pyrite-type N2Sn, wavelength: 232 by HSE06 with independent particles, at long wavelengths → long-wavelength refractive index (HSE06-IPA) 2.48, zero-frequency IPA birefringence from the HSE06 band structure 0.000
zinc pyrovanadate (Zn2V2O7) (P-1, triclinic), wavelength: 589 by HSE06 with independent particles, at long wavelengths → long-wavelength refractive index (HSE06-IPA) 2.08, zero-frequency IPA birefringence from the HSE06 band structure 0.121